DFT results

According to r²SCAN, chalcopyrite MgSiN<sub>2</sub> [I-42d] has a unit cell volume of 169.0 Å³, a number of formula units Z of 4 and a volume per atom of 10.56 Å³.

At the GGA-PBEsol level, ZnGe<sub>2</sub>O<sub>5</sub> [C2/c] shows a unit cell volume of 364.4 Å³, a number of atoms in the cell of 32 and a volume per atom of 11.39 Å³.

At the rev-vdW-DF2 level, PbSnTe<sub>2</sub> [Amm2] shows a unit cell volume of 262.6 Å³, a number of atoms in the cell of 8 and a volume per atom of 32.83 Å³.

According to r²SCAN, CsFeSiO<sub>4</sub> [Imm2] has a unit cell volume of 482.2 Å³ and a number of atoms in the cell of 28.

According to PET-OMAD-S (machine-learned potential), ordered In<sub>0.75</sub>Al<sub>0.25</sub>Sb [P-43m] has a unit cell volume (8 atoms) of 264.6 Å³.

At the GGA-PBE level, L21 NbRu<sub>2</sub>Al shows a unit cell volume of 236.4 Å³ and a number of atoms in the cell of 16.

At the r²SCAN level, DyPaO<sub>4</sub> [I4<sub>1</sub>/amd] shows a unit cell volume (Z = 4) of 308.4 Å³.

At the BEEF-vdW level, IrCu<sub>2</sub>Al<sub>4</sub> [Cmmm] shows a unit cell volume (Z = 2) of 206.9 Å³.

According to GGA-PBE, CdHgSTe [P3m1] has a unit cell volume of 126.1 Å³ and a number of formula units Z of 1.

At the PET-MAD-S 1.6 (machine-learned potential) level, Ti<sub>3</sub>Bi [P6<sub>3</sub>/mmc] shows a unit cell volume (Z = 2) of 149.3 Å³.

At the HSE06 level, Cd<sub>3</sub>HgSe<sub>4</sub> [Pm-3m] shows a unit cell volume of 185.0 Å³ and a number of formula units Z of 1.

At the r²SCAN level, Ba2UO5 [C2/c] shows a unit cell volume (32 atoms) of 584.6 Å³.